Calculated properties

[PW91] GePt4Si3 (Pm): unit cell volume = 127.7 Å³, number of formula units Z = 1, volume per atom = 15.96 Å³
[DFT (PBEsol)] Ti4Mn3Rh (P4/mmm): unit cell volume (Z = 1) = 104.6 Å³
[r2SCAN meta-GGA] monazite-type CrLaO4: unit cell volume = 329.3 Å³, number of atoms in the cell = 24, volume per atom = 13.72 Å³
[DFT (PBE)] kagome LuMn6Sn6 (P6/mmm): unit cell volume = 229.2 Å³, number of atoms in the cell = 13, volume per atom = 17.63 Å³